Simulation summary

FeSeS (Pmn21); r²SCAN; elastic modulus c11: 273 GPa; elastic modulus c12: 91.2 GPa; elastic modulus c13: 38.1 GPa; elastic modulus c22: 278 GPa; elastic modulus c23: 39.6 GPa; elastic modulus c33: 355 GPa
C16H15 (P-1); r²SCAN+rVV10; elastic modulus c44: 5.3 GPa; elastic modulus c55: 5.7 GPa; elastic modulus c66: 6.1 GPa; elastic modulus c14: -1.1 GPa; elastic modulus c15: -1.3 GPa; elastic modulus c16: -0.6 GPa
Ni4Zr3Si2 (P-62m); r²SCAN; elastic modulus c11: 248 GPa; elastic modulus c12: 101 GPa; elastic modulus c13: 154 GPa; elastic modulus c33: 216 GPa; elastic modulus c44: 108 GPa
HgCd5O6 (C2/m); r²SCAN; elastic modulus c46: -11.1 GPa
ScMg2PN4 (Pmn2_1); r²SCAN; elastic modulus c44: 76.3 GPa; elastic modulus c55: 97.5 GPa; elastic modulus c66: 78.1 GPa
La4GePTe2 (P2/m); r²SCAN+rVV10; elastic modulus c44: 51.8 GPa; elastic modulus c55: 51.7 GPa; elastic modulus c66: 38.7 GPa; elastic modulus c15: -21.0 GPa; elastic modulus c25: 20.5 GPa; elastic modulus c35: -0.1 GPa
La4AgIn (P21/m); r²SCAN; elastic modulus c46: 0.5 GPa
ScBiO4 (P2/c); r²SCAN; elastic modulus c11: 224 GPa; elastic modulus c12: 131 GPa; elastic modulus c13: 128 GPa; elastic modulus c22: 219 GPa; elastic modulus c23: 76.2 GPa; elastic modulus c33: 257 GPa
Ga3IrY4 (Pmm2); r²SCAN; elastic modulus c11: 99.7 GPa; elastic modulus c12: 65.3 GPa; elastic modulus c13: 63.6 GPa; elastic modulus c22: 118 GPa; elastic modulus c23: 55.0 GPa; elastic modulus c33: 126 GPa
Al2MnTe4 (I-42m); r²SCAN+rVV10; elastic modulus c11: 52.8 GPa; elastic modulus c12: 36.2 GPa; elastic modulus c13: 23.3 GPa; elastic modulus c33: 45.7 GPa; elastic modulus c44: 20.5 GPa; elastic modulus c66: 32.8 GPa
MgZr4 (I4/m); r²SCAN; elastic modulus c16: -13.6 GPa
CoCaP (P4/nmm); r²SCAN+rVV10; elastic modulus c11: 154 GPa; elastic modulus c12: 10.2 GPa; elastic modulus c13: 23.3 GPa; elastic modulus c33: 30.7 GPa; elastic modulus c44: 30.7 GPa; elastic modulus c66: 60.7 GPa
Pt5Ge (C2/m); r²SCAN; elastic modulus c46: 4.9 GPa
Au6Pd7Ca4 (Im-3m); r²SCAN; elastic modulus c11: 123 GPa; elastic modulus c12: 93.5 GPa; elastic modulus c44: 21.3 GPa
LiNbO3-type PbZnO3 (R3c); r²SCAN; elastic modulus c11: 259 GPa; elastic modulus c12: 135 GPa; elastic modulus c13: 98.0 GPa; elastic modulus c33: 192 GPa; elastic modulus c44: 51.4 GPa; elastic modulus c14: 4.0 GPa
LaCuGaAl2 (Imm2); r²SCAN; elastic modulus c11: 149 GPa; elastic modulus c12: 34.8 GPa; elastic modulus c13: 66.9 GPa; elastic modulus c22: 158 GPa; elastic modulus c23: 63.6 GPa; elastic modulus c33: 132 GPa
Al2La6ON (Fm-3m); r²SCAN+rVV10; elastic modulus c11: 139 GPa; elastic modulus c12: 37.6 GPa; elastic modulus c44: 40.7 GPa
Mg5AgS6 (C2/m); r²SCAN; elastic modulus c11: 129 GPa; elastic modulus c12: 51.1 GPa; elastic modulus c13: 41.8 GPa; elastic modulus c22: 142 GPa; elastic modulus c23: 55.7 GPa; elastic modulus c33: 136 GPa
Zr3MgN (Pm-3m); r²SCAN; elastic modulus c11: 224 GPa; elastic modulus c12: 87.1 GPa; elastic modulus c44: 70.5 GPa
Cu7Sc2 (R-3m); r²SCAN; elastic modulus c11: 197 GPa; elastic modulus c12: 97.4 GPa; elastic modulus c13: 87.6 GPa; elastic modulus c33: 217 GPa; elastic modulus c44: 44.2 GPa; elastic modulus c14: 3.4 GPa
SrCaRhGa (R3m); r²SCAN+rVV10; elastic modulus c11: 70.3 GPa; elastic modulus c12: 46.2 GPa; elastic modulus c13: 15.6 GPa; elastic modulus c33: 31.2 GPa; elastic modulus c44: 6.7 GPa; elastic modulus c14: 2.5 GPa
strontium indium oxide (Fd-3m); r²SCAN; elastic modulus c11: 147 GPa; elastic modulus c12: 120 GPa; elastic modulus c44: 53.6 GPa
Cu3AsSeS3 (Cm); r²SCAN; elastic modulus c44: 45.2 GPa; elastic modulus c55: 45.6 GPa; elastic modulus c66: 21.2 GPa; elastic modulus c15: -0.6 GPa; elastic modulus c25: 1.2 GPa; elastic modulus c35: 0.8 GPa
C20H20MnN2O8 (P-1); r²SCAN+rVV10; elastic modulus c24: -0.4 GPa; elastic modulus c25: 0.0 GPa; elastic modulus c26: -1.3 GPa; elastic modulus c34: 24.4 GPa; elastic modulus c35: -8.9 GPa; elastic modulus c36: -4.6 GPa